triclinic Eu2VMoO6 (P-1, triclinic) was studied in r2SCAN+U, where its total density of states (TDOS) at E_F equals 0.94 per eV per atom, its bare Sommerfeld coefficient equals 22.2 mJ/(mol K²) and its calculated density equals 7.47 g/cm³.

Within r²SCAN, orthorhombic Ca2PtGe2Si (Fmmm, orthorhombic) is found to have an E_above_hull of 8 meV atom⁻¹, an E_coh of 4.53 eV atom⁻¹, a total density of states (TDOS) at E_F of 0.34 per eV per atom, a bare Sommerfeld coefficient of 4.74 mJ/(mol K²), a calculated density of 5.74 g/cm³ and a DFT+SOC formation energy of -0.812 eV atom⁻¹.

Within r²SCAN, cubic TbCu4Au (F-43m, cubic) (remark: 4f levels left out) is found to have an E_above_hull of 0.0 meV atom⁻¹, a total density of states (TDOS) at E_F of 0.51 per eV per atom, a bare Sommerfeld coefficient of 7.20 mJ/(mol K²), a calculated density of 11.49 g/cm³ and a DFT+SOC formation energy of -0.364 eV atom⁻¹.

Within r²SCAN, monoclinic Sc2NiGe3 (Cm, monoclinic) is found to have an E_above_hull of 82 meV atom⁻¹, an E_coh of 4.70 eV atom⁻¹, a total density of states (TDOS) at E_F of 0.60 per eV per atom, a bare Sommerfeld coefficient of 8.52 mJ/(mol K²) and a calculated density of 6.06 g/cm³.

Within PBEsol+DMFT, cubic NbAl (Fd-3m, cubic) is found to have a Sommerfeld constant of 3.454 mJ/(mol K²).

Within r²SCAN, a-Fe0.52Co0.16B0.32 (remark: a learned potential made the glass) is found to have a vibrational entropy at 300 K of 2.66 k_B per atom and a phonon zero-point energy of 56.4 meV atom⁻¹.

Within r²SCAN, triclinic Mg2In6Sn (P-1, triclinic) is found to have an E_coh of 2.39 eV atom⁻¹, a total density of states (TDOS) at E_F of 0.40 per eV per atom, a bare Sommerfeld coefficient of 8.46 mJ/(mol K²), a calculated density of 6.26 g/cm³ and a DFT+SOC formation energy of -0.049 eV atom⁻¹.

Within a learned potential, harmonic, at constant volume, without any electrons' part, on a structure that the potential relaxed and DFT didn't, Ta3Cu2 (I4/mmm) is found to have a harmonic phonon heat capacity at 298 K calculated with a machine-learned potential of 119.5 J/(mol K).

cubic EuAmZrTiO6 (F-43m, cubic) was studied in r2SCAN+U, where its E_above_hull equals 62 meV atom⁻¹, its total density of states (TDOS) at E_F equals 0.12 per eV per atom, its bare Sommerfeld coefficient equals 2.7 mJ/(mol K²), its calculated density equals 8.03 g/cm³ and its DFT+SOC formation energy equals -3.425 eV atom⁻¹.

orthorhombic HfZr2Co (Cmcm, orthorhombic) was studied in r²SCAN, where its E_above_hull equals 61 meV atom⁻¹, its E_coh equals 5.76 eV atom⁻¹, its total density of states (TDOS) at E_F equals 0.79 per eV per atom, its bare Sommerfeld coefficient equals 7.44 mJ/(mol K²), its calculated density equals 8.87 g/cm³ and its DFT+SOC formation energy equals -0.149 eV atom⁻¹.

hexagonal BaAg4Al6 (P-6m2, hexagonal) was studied in r²SCAN, where its E_above_hull equals 17 meV atom⁻¹, its E_coh equals 3.35 eV atom⁻¹, its total density of states (TDOS) at E_F equals 0.25 per eV per atom, its bare Sommerfeld coefficient equals 6.5 mJ/(mol K²) and its calculated density equals 5.70 g/cm³.

tetragonal Y2CoNi4Si3 (P-4m2, tetragonal) (under uniaxial strain of +2% in the [100] direction) was studied in PBEsol+DMFT, where its Sommerfeld constant equals 60.19 mJ/(mol K²).

Sc6Os7Al16 (Fm-3m) was studied in r²SCAN, where its E_above_hull equals 3 meV atom⁻¹, its E_coh equals 5.43 eV atom⁻¹, its total density of states (TDOS) at E_F equals 0.44 per eV per atom, its bare Sommerfeld coefficient equals 30.2 mJ/(mol K²), its calculated density equals 7.18 g/cm³ and its DFT+SOC formation energy equals -0.652 eV atom⁻¹.

Na3Sc(BO3)2 (P21/c) was studied in r²SCAN, where its S_vib(50 K) equals 14 J/(mol K), its S_vib(100 K) equals 60 J/(mol K), its S_vib(200 K) equals 155 J/(mol K), its S_vib(298 K) equals 230 J/(mol K), its S_vib(600 K) equals 397 J/(mol K) and its S_vib(1000 K) equals 536 J/(mol K).

Ba2Zn5Ge (Cmcm) was studied in r²SCAN, where its E_above_hull equals 106 meV atom⁻¹, its E_coh equals 2.20 eV atom⁻¹, its total density of states (TDOS) at E_F equals 0.57 per eV per atom, its bare Sommerfeld coefficient equals 10.80 mJ/(mol K²) and its calculated density equals 5.94 g/cm³.

Within r²SCAN, cubic HfAuCuIn (F-43m, cubic) is found to have a lowest zone-center optical phonon frequency (negative if imaginary) of 103.3 1/cm, an isotropically averaged linear thermal expansion coefficient (TEC) at 300 K of 12.56 ×10⁻⁶ K⁻¹, a heat-capacity-weighted average of the mode Grüneisen parameters at 300 K of 2.311, a heat capacity at constant pressure (300 K) of 100.80 J/(mol K) and an absolute entropy at 298.15 K of 180.08 J/(mol K).

Within r²SCAN, RuAl7 (P4/mmm) is found to have a lowest zone-center optical phonon frequency (negative if imaginary) of 105.5 1/cm, an isotropically averaged linear thermal expansion coefficient (TEC) at 300 K of 13.34 ×10⁻⁶ K⁻¹, a heat-capacity-weighted average of the mode Grüneisen parameters at 300 K of 1.928, a heat capacity at constant pressure (300 K) of 184.16 J/(mol K) and an absolute entropy at 298.15 K of 206.24 J/(mol K).

TaNb2Rh (Ama2) was studied in r²SCAN, where its E_above_hull equals 0.0 meV atom⁻¹, its E_coh equals 6.90 eV atom⁻¹, its total density of states (TDOS) at E_F equals 0.48 per eV per atom, its bare Sommerfeld coefficient equals 4.52 mJ/(mol K²), its calculated density equals 11.45 g/cm³ and its DFT+SOC formation energy equals -0.336 eV atom⁻¹.

Within r2SCAN+U, tetragonal Ba5Nd8Mn4O21 (I4/m, tetragonal) is found to have a S_vib(50 K) of 103 J/(mol K), a S_vib(100 K) of 315 J/(mol K), a S_vib(200 K) of 711 J/(mol K), a S_vib(298 K) of 1015 J/(mol K), a S_vib(600 K) of 1626 J/(mol K) and a S_vib(1000 K) of 2098 J/(mol K).

Within r²SCAN, tetragonal MgNbRu2 (P4/mmm, tetragonal) is found to have an E_above_hull of 0.0 meV atom⁻¹, an E_coh of 5.50 eV atom⁻¹, a total density of states (TDOS) at E_F of 0.44 per eV per atom, a bare Sommerfeld coefficient of 4.16 mJ/(mol K²) and a calculated density of 8.63 g/cm³.

tetragonal La2Pt4InGe3 (P-4m2, tetragonal) was studied in r²SCAN, where its E_above_hull equals 25 meV atom⁻¹, its E_coh equals 5.46 eV atom⁻¹, its total density of states (TDOS) at E_F equals 0.52 per eV per atom, its bare Sommerfeld coefficient equals 12.3 mJ/(mol K²), its calculated density equals 11.42 g/cm³ and its DFT+SOC formation energy equals -0.975 eV atom⁻¹.

Within r2SCAN, harmonic, orthorhombic KCuS2 (Cmcm, orthorhombic) (element: Cu) is found to have a r2SCAN first phonon gap ω_top/ω_bottom (no gap = 1) of 1.29, a zero-point energy (r2SCAN) of 34.7 meV atom⁻¹, a phonon entropy at 298 K calculated with r2SCAN of 139.2 J/(mol K), a centroid of the Cu-projected phonon DOS calculated with r2SCAN of 204 1/cm, a copper mean force constant ⟨F⟩ calculated with r2SCAN of 225 N/m and a r2SCAN rms vibrational amplitude of Cu per Cartesian direction at 0 K of 0.0494 Å.

Cd2BeO3 (Cmc21) was studied in r2SCAN, harmonic, where its r2SCAN first phonon gap ω_top/ω_bottom (no gap = 1) equals 1.34, its zero-point energy (r2SCAN) equals 67.2 meV atom⁻¹ and its phonon entropy at 298 K calculated with r2SCAN equals 129.6 J/(mol K).

Within r²SCAN, monoclinic Ca8GaGe2 (C2/m, monoclinic) is found to have an E_above_hull of 76 meV atom⁻¹, an E_coh of 2.91 eV atom⁻¹, a total density of states (TDOS) at E_F of 0.35 per eV per atom, a bare Sommerfeld coefficient of 9.0 mJ/(mol K²) and a calculated density of 2.64 g/cm³.

hexagonal perovskite RbMgH3 was studied in r²SCAN, where its S_vib(50 K) equals 9.5 J/(mol K), its S_vib(100 K) equals 27.0 J/(mol K), its S_vib(200 K) equals 56.5 J/(mol K), its S_vib(298 K) equals 81.0 J/(mol K), its S_vib(600 K) equals 142.0 J/(mol K) and its S_vib(1000 K) equals 198.0 J/(mol K).

trigonal Ba3TiSn2O9 (P-3m1, trigonal) was studied in r²SCAN, where its heat capacity at constant volume (50 K) equals 54 J/(mol K), its heat capacity at constant volume (100 K) equals 146 J/(mol K), its heat capacity at constant volume (200 K) equals 256 J/(mol K), its heat capacity at constant volume (298 K) equals 308 J/(mol K), its heat capacity at constant volume (600 K) equals 354 J/(mol K) and its heat capacity at constant volume (1000 K) equals 366 J/(mol K).

Within r²SCAN, CuGa2 with Ag on 1 of 7 Cu sites is found to have an excess volume relative to the pure elements of -7.62 %, a formation enthalpy of -0.0518 eV/atom and a ΔE vs. competing phases of 0.016 eV/atom.

tetragonal Y5Ir2Bi (I4/mcm, tetragonal) was studied in r²SCAN, where its E_above_hull equals 27 meV atom⁻¹, its E_coh equals 5.49 eV atom⁻¹, its total density of states (TDOS) at E_F equals 0.83 per eV per atom, its bare Sommerfeld coefficient equals 15.60 mJ/(mol K²), its calculated density equals 8.26 g/cm³ and its DFT+SOC formation energy equals -0.831 eV atom⁻¹.

D019 WCo3 (P63/mmc, hexagonal) ((10-10) biaxial strain, ε = -0.8%) was studied in PBEsol+DMFT, where its Sommerfeld constant equals 17.304 mJ/(mol K²).

orthorhombic Y4InSnN (Cmcm, orthorhombic) was studied in r²SCAN, where its E_above_hull equals 42 meV atom⁻¹, its E_coh equals 4.91 eV atom⁻¹, its total density of states (TDOS) at E_F equals 0.10 per eV per atom, its bare Sommerfeld coefficient equals 1.75 mJ/(mol K²), its calculated density equals 5.65 g/cm³ and its DFT+SOC formation energy equals -1.070 eV atom⁻¹.

Within r²SCAN, orthorhombic CaPdIn2 (Cmcm, orthorhombic) is found to have an E_above_hull of 0.0 meV atom⁻¹, an E_coh of 3.46 eV atom⁻¹, a total density of states (TDOS) at E_F of 0.39 per eV per atom, a bare Sommerfeld coefficient of 3.68 mJ/(mol K²) and a calculated density of 6.87 g/cm³.

Within r²SCAN, Li2O2 (P-6m2) is found to have a heat capacity at constant volume (50 K) of 4.4 J/(mol K), a heat capacity at constant volume (100 K) of 21.6 J/(mol K), a heat capacity at constant volume (200 K) of 55.2 J/(mol K), a heat capacity at constant volume (298 K) of 72.8 J/(mol K), a heat capacity at constant volume (600 K) of 91.2 J/(mol K) and a heat capacity at constant volume (1000 K) of 96.4 J/(mol K). Measurements on Li2O2 (P63/mmc) find a heat capacity of 16.88 cal/(mol K) (298 K).